First-principles data

r2SCAN gives trigonal Ba3Si6O9N4 (P3, #143) an electron Fröhlich coupling constant of 2.41, a polaronic binding energy of a conduction electron of 131 meV, an electron polaron mass of 0.72 m0, a Fröhlich polaron coupling constant for holes of 8.98 and a mean longitudinal optical phonon energy of 53 meV.
r2SCAN gives alpha-zinc pyrovanadate an electron Fröhlich coupling constant of 3.89, a polaronic binding energy of a conduction electron of 279 meV, a Fröhlich polaron coupling constant for holes of 3.33, a polaron binding energy Ep (holes) of 239 meV and a mean longitudinal optical phonon energy of 69 meV.
r2SCAN+rVV10 and r2SCAN predicts that monoclinic CsBiSiS4 (P21/c, #14) has an electron Fröhlich coupling constant of 2.67, a polaronic binding energy of a conduction electron of 62 meV, an electron polaron mass of 1.1 m0 and a mean longitudinal optical phonon energy of 23 meV.
r2SCAN predicts that monoclinic yttrium disulfide (YS2) (P21/c, #14) has an electron Fröhlich coupling constant of 0.889, a polaronic binding energy of a conduction electron of 30 meV, an electron polaron mass of 0.46 m0, a Fröhlich polaron coupling constant for holes of 1.13, a polaron binding energy Ep (holes) of 39 meV and a polaron-renormalised hole mass of 0.58 m0.
r2SCAN gives Ba2TiGe2O8 (P4bm) an electron Fröhlich coupling constant of 7.87 and a mean longitudinal optical phonon energy of 34 meV.
r2SCAN gives monoclinic ZnGa2Se2S2 (C2, #5) an electron Fröhlich coupling constant of 0.506, a polaronic binding energy of a conduction electron of 18 meV, an electron polaron mass of 0.23 m0, a Fröhlich polaron coupling constant for holes of 0.949, a polaron binding energy Ep (holes) of 33 meV and a polaron-renormalised hole mass of 0.62 m0.
r2SCAN predicts that orthorhombic MgPdPt2O6 (Cmmm, #65) has an electron Fröhlich coupling constant of 0.931, a polaronic binding energy of a conduction electron of 42 meV, a Fröhlich polaron coupling constant for holes of 1.07, a polaron binding energy Ep (holes) of 47 meV and a mean longitudinal optical phonon energy of 45 meV.
r2SCAN gives orthorhombic KGaH2 (Cmcm, #63) an electron Fröhlich coupling constant of 1.10, a polaronic binding energy of a conduction electron of 41 meV, an electron polaron mass of 0.19 m0 and a mean longitudinal optical phonon energy of 38 meV.
r2SCAN gives LiCuO2 (C2/m) an electron Fröhlich coupling constant of 1.47, a polaronic binding energy of a conduction electron of 92 meV, an electron polaron mass of 1.2 m0 and a mean longitudinal optical phonon energy of 62 meV.
r2SCAN gives ZrMo2O8 (C2/c) an electron Fröhlich coupling constant of 2.83, a polaronic binding energy of a conduction electron of 215 meV, an electron polaron mass of 3.3 m0 and a mean longitudinal optical phonon energy of 73 meV.
r2SCAN+rVV10 and r2SCAN predicts that 1T-hafnium disulphide (P-3m1, #164) has an electron Fröhlich coupling constant of 1.56, a polaronic binding energy of a conduction electron of 56 meV, an electron polaron mass of 0.92 m0, a Fröhlich polaron coupling constant for holes of 1.83, a polaron binding energy Ep (holes) of 69 meV and a mean longitudinal optical phonon energy of 36 meV.
r2SCAN+rVV10 and r2SCAN predicts that tetragonal AgInGeTe4 (I-4, #82) has an electron Fröhlich coupling constant of 0.335, a polaronic binding energy of a conduction electron of 5.9 meV, an electron polaron mass of 0.54 m0, a Fröhlich polaron coupling constant for holes of 0.300, a polaron binding energy Ep (holes) of 5.2 meV and a polaron-renormalised hole mass of 0.40 m0.
r2SCAN predicts that perovskite sodium magnesium fluoride (Pnma, #62) has an electron Fröhlich coupling constant of 4.65, a polaronic binding energy of a conduction electron of 259 meV, an electron polaron mass of 1.8 m0 and a mean longitudinal optical phonon energy of 52 meV.
r2SCAN predicts that tetragonal Y2Hf2O5S2 (I4/mmm, #139) has an electron Fröhlich coupling constant of 1.87, a polaronic binding energy of a conduction electron of 119 meV, a Fröhlich polaron coupling constant for holes of 2.23, a polaron binding energy Ep (holes) of 143 meV and a polaron-renormalised hole mass of 1.9 m0.
r2SCAN predicts that SrGaAlS4 (P4/nbm) has an electron Fröhlich coupling constant of 1.39, a polaronic binding energy of a conduction electron of 48 meV, an electron polaron mass of 0.52 m0 and a mean longitudinal optical phonon energy of 34 meV.
r2SCAN gives tetragonal zinc germanium nitride (ZnGeN2) (I-42d, #122) an electron Fröhlich coupling constant of 0.442, a polaronic binding energy of a conduction electron of 38 meV, an electron polaron mass of 0.21 m0, a Fröhlich polaron coupling constant for holes of 0.954, a polaron binding energy Ep (holes) of 82 meV and a mean longitudinal optical phonon energy of 85 meV.
r2SCAN gives hexagonal SrGaSbO (P63mc, #186) an electron Fröhlich coupling constant of 0.783, a polaronic binding energy of a conduction electron of 26 meV, an electron polaron mass of 0.33 m0, a Fröhlich polaron coupling constant for holes of 0.778 and a polaron binding energy Ep (holes) of 26 meV.
r2SCAN predicts that monoclinic Pb2As3O6Br (P21/m, #11) has an electron Fröhlich coupling constant of 4.41, a polaronic binding energy of a conduction electron of 131 meV, an electron polaron mass of 2.6 m0 and a mean longitudinal optical phonon energy of 28 meV.
r2SCAN gives K3AuGe4 (Pmmn) an electron Fröhlich coupling constant of 1.20, a polaronic binding energy of a conduction electron of 15 meV, an electron polaron mass of 0.71 m0 and a mean longitudinal optical phonon energy of 12 meV.
r2SCAN predicts that monoclinic Tm(SeO3)F (P21/c, #14) has an electron Fröhlich coupling constant of 4.21, a polaronic binding energy of a conduction electron of 231 meV, an electron polaron mass of 4.9 m0, a Fröhlich polaron coupling constant for holes of 5.83 and a mean longitudinal optical phonon energy of 52 meV.
r2SCAN+rVV10 and r2SCAN predicts that orthorhombic Tl4PbI6 (Pbam, #55) has an electron Fröhlich coupling constant of 2.24, a polaronic binding energy of a conduction electron of 26 meV, an electron polaron mass of 0.52 m0 and a mean longitudinal optical phonon energy of 11 meV.
r2SCAN gives Sr3WO6 (P21/c) an electron Fröhlich coupling constant of 3.25, a polaronic binding energy of a conduction electron of 214 meV, an electron polaron mass of 2.1 m0 and a mean longitudinal optical phonon energy of 63 meV.
r2SCAN gives monoclinic InGa2N3 (Cc, #9) an electron Fröhlich coupling constant of 0.307, a polaronic binding energy of a conduction electron of 25 meV, an electron polaron mass of 0.13 m0, a Fröhlich polaron coupling constant for holes of 0.964, a polaron binding energy Ep (holes) of 80 meV and a polaron-renormalised hole mass of 1.2 m0.
r2SCAN gives AgRhS2 (R-3m) an electron Fröhlich coupling constant of 0.017, a polaronic binding energy of a conduction electron of 0.64 meV, an electron polaron mass of 0.30 m0, a Fröhlich polaron coupling constant for holes of 0.035, a polaron binding energy Ep (holes) of 1.3 meV and a mean longitudinal optical phonon energy of 36 meV.
r2SCAN+rVV10 and r2SCAN gives hexagonal KPb2(CO3)2F (P63/mmc, #194) an electron Fröhlich coupling constant of 3.70, a polaronic binding energy of a conduction electron of 143 meV, an electron polaron mass of 1.4 m0, a Fröhlich polaron coupling constant for holes of 5.37, a polaron binding energy Ep (holes) of 211 meV and a mean longitudinal optical phonon energy of 36 meV.
r2SCAN gives tetragonal Cs3SiF7 (P4/mbm, #127) an electron Fröhlich coupling constant of 5.14, a polaronic binding energy of a conduction electron of 153 meV, an electron polaron mass of 1.9 m0 and a mean longitudinal optical phonon energy of 28 meV.
r2SCAN gives trigonal TlAs2O6 (P-31m, #162) an electron Fröhlich coupling constant of 1.64, a polaronic binding energy of a conduction electron of 77 meV, an electron polaron mass of 0.39 m0, a Fröhlich polaron coupling constant for holes of 3.84, a polaron binding energy Ep (holes) of 190 meV and a mean longitudinal optical phonon energy of 45 meV.
r2SCAN gives MgTa2O6 (P321) an electron Fröhlich coupling constant of 4.41, a polaronic binding energy of a conduction electron of 393 meV and a mean longitudinal optical phonon energy of 83 meV.
r2SCAN predicts that triclinic Sr6Bi2O11 (P1, #1) has an electron Fröhlich coupling constant of 2.39, a polaronic binding energy of a conduction electron of 126 meV, an electron polaron mass of 0.98 m0 and a mean longitudinal optical phonon energy of 51 meV.
r2SCAN gives rhombohedral LiBaB9O15 (R3c, #161) an electron Fröhlich coupling constant of 5.25, a polaronic binding energy of a conduction electron of 221 meV, an electron polaron mass of 2.8 m0 and a mean longitudinal optical phonon energy of 39 meV.
r2SCAN gives calcium acetylide-III (C2/m, #12) an electron Fröhlich coupling constant of 1.98, a polaronic binding energy of a conduction electron of 102 meV, an electron polaron mass of 0.79 m0, a Fröhlich polaron coupling constant for holes of 5.02, a polaron binding energy Ep (holes) of 273 meV and a mean longitudinal optical phonon energy of 50 meV.
r2SCAN gives CdZn4Se4S (Imm2) an electron Fröhlich coupling constant of 0.417, a polaronic binding energy of a conduction electron of 13 meV, an electron polaron mass of 0.14 m0, a Fröhlich polaron coupling constant for holes of 0.939, a polaron binding energy Ep (holes) of 30 meV and a mean longitudinal optical phonon energy of 31 meV.